DFT results

Within HSE06 hybrid DFT, Hf2ZrMoSe8 (hafnium zirconium molybdenum selenide) (C2/m, no. 12) (remark: not the ground state) is found to have an electronic DOS in a window of about ±0.4 eV centered on the Fermi energy of 0.201 states/eV per atom, a spin polarisation of the electronic states near the Fermi level of 68.63 % and a maximum local spin moment of 1.795 Bohr magnetons.
Within OFR2, the Sr-In-Ga compound Sr5InGa5 (P-6m2, no. 187) is found to have an electronic DOS in a window of about ±0.4 eV centered on the Fermi energy of 0.546 states/eV per atom.